cadmium zinc sulfide (Cd2ZnS3) (Imm2) | DFT-r2SCAN | heat of formation: -0.86 eV/atom